At the PET-OMat-S (machine-learned potential) level, Ti2Cr2N3 (Fmmm) shows a cell volume V (28 atoms) of 280.3 Å³ and a volume per atom of 10.01 Å³.
According to HSE06 hybrid DFT, hexagonal Pd₂Ge has a cell volume V of 134.2 Å³, a number of atoms in the cell of 9 and a volume per atom of 14.91 Å³.
At the r2SCAN meta-GGA level, sodium copper telluride (Na₃CuTe₂) (#72) shows a cell volume V of 744.5 Å³ and a number of atoms in the cell of 24.
At the r2SCAN meta-GGA level, AlReMo₂Si₃B₂ (#38) shows a cell volume V of 212.0 Å³ and a number of atoms in the cell of 18.
According to HSE06 hybrid DFT, Zr3TaN (Pm-3m) has a cell volume V (Z = 1) of 90.05 Å³.
At the SG4 level, Ca2ZrPt7P3 (I-4m2) shows a cell volume V (Z = 2) of 438.9 Å³ and a volume per atom of 16.88 Å³.
According to GGA-PBEsol, Hf₂K₂BrCl₅ (#38) has a cell volume V (20 atoms) of 520.3 Å³.
According to DFT-LDA, Cd₂ZnSSe₂ (#156) has a cell volume V (Z = 1) of 117.4 Å³.